DFT results

LiLa2CrO6 (P-1, #2) was studied in r2SCAN+U, where its magnetisation equals 0.084 T.

Ti2MoNi9 (P4/mmm) was studied in r2SCAN meta-GGA, where its magnetisation equals 0.18 T and its spin polarisation at Fermi level equals 75 %.

Np3P4 (I-43d, #220) was studied in r2SCAN meta-GGA, where its magnetisation equals 0.73 T.

Within r2SCAN+U, K2TlPuCl6 (P2_1/c, #14) is found to have a magnetisation of 0.18 T.